DFT (r2SCAN) run on BaCdPF (space group P4/nmm) finished: ΔE_f = -2.0 eV atom⁻¹
r2SCAN+U run on Ca5Mn4O9 (space group Cm) finished: energy above hull (E_hull) = 24 meV per atom, crystal density = 4.18 g/cm3
DFT (r2SCAN) run on TiNbFeCo (space group F-43m) finished: magnetic moment at the Ti site = -0.45 Bohr magnetons, magnetic moment at the Nb site = -0.19 Bohr magnetons, magnetic moment at the Fe site = 1.57 Bohr magnetons, magnetic moment at the Co site = 1.49 Bohr magnetons
r2SCAN+D3(BJ) run on Mg2YNbO6 (space group R3) finished: ε_∞ (isotropic average) = 4.029, directionally averaged long-wavelength refractive index = 2.007, signed birefringence (n_ε − n_ω) = -0.047
r2SCAN+U run on LiNi6O6F (space group I4/mmm) finished: ab-plane effective electron mass = 1.4 m_e, m_e* along c = 1.8 m_e
hybrid DFT (HSE06) run on Lu2Si2S7 (space group C2/m) finished: theoretical minimum vertical band gap = 3.092 eV
PBE0 run on jeppeite (K2Ti6O13) (space group C2/m) finished: lattice parameter a = 15.646 Å, cell parameter along the b axis = 3.776 Å, length of lattice vector c = 9.110 Å, ∠(a, c) = 100.09 degrees
r2SCAN+rVV10 run on film of Pd3Sn (100) on SrHfO3 (010) finished: shortest film–substrate distance = 2.21 Å, interface dipole Δ = 0.784 eV
DFT (r2SCAN) run on AlTaO4 (space group P21/c) finished: theoretical band gap E_g = 2.9 eV
r2SCAN with HSE06 band edges run on Cu3PSe2S2 (space group Pmn21), N_S defect, growth conditions most conducive to defect formation finished: defect formation energy at mid-gap = 1.46 eV
r2SCAN shifted to the HSE06 gap run on MgBeS2 (space group Cm) finished: energy at which direct absorption first reaches 1 per micrometre = 5.01 eV, theoretical excess of the optical onset over the energy gap = 0.71 eV, energy at which direct absorption first reaches 10 per micrometre = 5.78 eV, absorption coefficient at 589 nm from direct transitions = 0.00 per μm, ideal solar conversion efficiency of a 0.5 micron thick PV cell without phonon-assisted absorption = 0.0 %
DFT (r2SCAN) run on (102) ZnIn2SnP4 surface (space group I-42m) finished: surface energy per unit area = 0.8 J/m2
r2SCAN+D3(BJ)-ATM run on CaTiGeO5 (space group C2/c), V substituting for Ti, 1 in 4 (remark: doubtful: it includes the strain energy of another functional's geometry) finished: substitution energy = 2.1 eV
r2SCAN+rVV10 with HSE06 band edges run on Ge4As2Te7 (0001) with a NiAl (110) overlayer (remark: this method failed a lab check: a barrier's change between two metals on one substrate) finished: p-type Schottky barrier = 0.09 eV
r2SCAN+rVV10 run on Tl3Pu2TiTe6 (space group C2/m) finished: volume per atom = 33 Å^3/atom
DFT (r2SCAN) run on La2Ir4Sn3Sb (space group P-4m2) finished: D(E_F) with spin-orbit interaction = 0.40 per eV per atom